formula	symmetry	theory	magnetic moment per atom [μ_B/atom]
orthorhombic NiPbBi2	#62	PBEsol	0.0
orthorhombic RbCuNpS3	#63	r²SCAN	0.5
Na3Pd2AuSe4	Cm	r²SCAN	0.0
EuHfSi2O7	C2	r²SCAN	0.6